First-principles data

We ran hybrid DFT (HSE06) on cubic Rb2S (biaxially strained by -1.2% in the (110) plane) and found that its calculated E_g is 3.05 eV.